DFT results

Q: What does DFT-r2SCAN give for CaLaMnC₂ (Pnma, No. 62) (remark: the magnetic order is undecided)?
A: The net moment per formula unit is 0.00 μB.

Task: estimate the r²SCAN+rVV10 result for 1T-HfS2 (P-3m1).
Answer: total magnetic moment 0.00 μB/formula unit

Task: estimate the DFT-PBEsol result for Mo4Pd3Au (P4mm).
Answer: net magnetic moment 0.00 μB/formula unit

Task: estimate the r²SCAN+U+rVV10 result for AgCoCl₃ (C2/c, No. 15).
Answer: net moment 0.00 μB/formula unit

Task: estimate the DFT-r2SCAN result for Nb₄AlSnC₂ (P-6m2, No. 187).
Answer: magnetic moment 0.00 μB/formula unit

Q: What does SCAN give for Pt2CoNi (I-4m2) (remark: another spin order may be lower)?
A: The magnetic moment per formula unit is 3.49 μB.

Q: What does DFT-PBE give for La₂Ni₃Rh (R-3m, No. 166)?
A: The magnetic moment per formula unit is 0.00 μB.

Task: estimate the PBE+D3(BJ) result for ZrVS₂Se₂ (Pm, No. 6) (remark: another spin order may be lower).
Answer: magnetic moment 1.05 μB/formula unit